DFT results

[r2SCAN+rVV10] C16H24N2NiO10S2 (P-1): formation energy relative to the convex hull = 222 meV per atom, cohesive energy (E_coh) = 4.58 eV per atom, D_calc = 1.71 g/cm³
[DFT (r2SCAN)] moganite-type AlPO4 (P2/c): formation energy relative to the convex hull = 0.0 meV per atom, cohesive energy (E_coh) = 5.91 eV per atom, D_calc = 2.62 g/cm³ [experimental value: AlPO4 (trigonal, P3121): density = 2.566 g/cm³ (293 K)]